formula	space group	case	method	remark	net moment [μB/atom]
Pd-Cu-Zn compound Pd2Cu2Zn	R3m	-	HSE06+D3	-	0.00
La-Ni-Au compound LaNi4Au8	I4/mmm	-	DFT (r2SCAN)	the magnetic order is undecided	0.00
tantalum vanadium nitride TaV2N	C2/m	(001) surface plane, film thickness 5.6 Å	DFT (LDA)	-	0.21
GdNiBi2	P4/nmm	-	hybrid DFT (HSE06)	-	1.76
thallium telluride Tl2Te	P-3m1	-	r2SCAN+rVV10	-	0.00
Ba2YCu4O8	Cmmm	-	DFT-PBE	-	0.00
Mn4Nb2O9	Cc	-	r2SCAN+U	-	0.00
copper titanium telluride CuTiTe2	P21/m	-	DFT (r2SCAN)	-	0.25
RbTi4O8	Cm	-	r2SCAN+U	-	0.00
K3Mn2Cl2F5	I4/mmm	-	r2SCAN+U	-	0.00
calcium telluride CaTe2	Pnnm	-	r2SCAN+rVV10	-	0.00
hafnium ruthenium iron germanide HfRuFeGe	F-43m	lattice fixed to that of TiRuFeGe	hybrid DFT (HSE06)	-	0.00
Ta4Cr9	R-3m	-	DFT (r2SCAN)	-	0.00
TaMnFeSn	F-43m	-	DFT (r2SCAN)	-	0.00
yttrium iridium bromide Y6IrBr10	P-1	-	r2SCAN+rVV10	-	0.06